Simulation summary

At the PBEsol level, N4 Sn1 Y2 Zn1 [I-42m] shows a cell volume of 248.7 Å³ and a number of atoms in the cell of 16.

According to r2SCAN+rVV10, Ge1 Sb2 Se7 [R-3m] has a cell volume (hexagonal axes) of 718.5 Å³, a number of formula units Z of 3 and a volume per atom of 23.95 Å³.

According to r2SCANh, B1 Ba2 H1 N2 [Cmcm] has a cell volume (24 atoms) of 463.2 Å³.

According to r2SCAN, Br5 Cs2 Mo1 O1 [I4mm] has a cell volume of 625.2 Å³ and a number of atoms in the cell of 18.

According to HSE06, In3 O6 V1 [Ia-3] has a cell volume (Z = 8) of 988.0 Å³.

According to GAM, Br6 Hf1 Tl2 [C2/m] has a cell volume of 654.4 Å³ and a number of formula units Z of 2.

According to SevenNet-l3i5 (machine-learned potential), O6 Ru1 Sn1 Sr2 [P4/mmm] has a cell volume of 133.3 Å³ and a number of formula units Z of 1.

At the SevenNet-l3i5 (machine-learned potential) level, Ge1 Pt2 Si1 [Pmn21] shows a cell volume of 129.6 Å³ and a number of formula units Z of 2.

At the r2SCAN level, Ge1 Pt1 S2 Se2 [Imm2] shows a cell volume (24 atoms) of 517.2 Å³.

At the PBEsol level, Li4Ag8ZnGa3 [Pm-3m] shows a cell volume (16 atoms) of 242.0 Å³.

According to OFR2, Al1 Co2 Cu1 Pt2 [P4mm] has a cell volume of 75.91 Å³ and a number of atoms in the cell of 6.

According to LDA, fcc Ni has a cell volume of 40.14 Å³ and a number of atoms in the cell of 4.

According to MACE-MPA-0+D3(BJ) (machine-learned potential), ordered Sn0.5Ge0.5 [P3m1] has a cell volume (8 atoms) of 223.6 Å³ and a volume per atom of 27.95 Å³.

At the MACE-MPA-0+D3(BJ) (machine-learned potential) level, AlSiO3 [P-31m] shows a cell volume of 113.2 Å³ and a number of formula units Z of 2.

According to MACE-MPA-0 (machine-learned potential), ordered Mg0.5Zn0.5S0.5Se0.5 [P3m1] has a cell volume (16 atoms) of 377.6 Å³ and a volume per atom of 23.60 Å³.

According to PBEsol, As1 Nb2 O10 Ta1 [Pm] has a cell volume (14 atoms) of 185.5 Å³ and a volume per atom of 13.25 Å³.